Calculated properties

tetragonal Sc2TiAuO (No. 123) by r²SCAN → interband ε2 (3 eV) 7.9, interband ε2 (5 eV) 9.2
rhombohedral ordered Mg2Sn0.5Ge0.5 (No. 166) by r²SCAN → bulk over shear modulus 1.22, longitudinal sound speed 5.58 km/s, transverse sound speed 3.49 km/s, mean sound speed 3.85 km/s, Debye temperature 399 K, minimum lattice thermal conductivity 0.85 W/(m K)
Mg3As2 (I-42d) by r²SCAN+rVV10 → net magnetic moment 0.00 μB per atom
Hf2SnS4Te2 (P3m1), -2.4% biaxial strain in the (0001) plane, other dimensions held by LDA → density of states within about 0.2 eV of the Fermi level 0.310 states/eV per atom
trigonal Mn3ReO8 (No. 164), (11-22) slab by r²SCAN → surface energy 0.80 J/m²
rhombohedral Sc4PdZn2Ga (No. 166) by r²SCAN → wavelength (dip in reflectance) 480 nm, reflectance (dip in reflectance) 41 %
trigonal ordered Rb0.5K2.5P (No. 156), +0.75% (0001) biaxial strain by LDA → volume 33.1 Å³ per atom
Mg0.875V0.125S (Fm-3m), random alloy by r²SCAN → volume 17.4 Å³ per atom